Computed values

Within r2SCAN+rVV10, CrTiN₂ [R3̄m, rhombohedral] is found to have a surface energy of the most stable facet and termination of 1.81 J/m^2 and a work function of the most stable termination of the lowest-energy surface of 3.28 eV.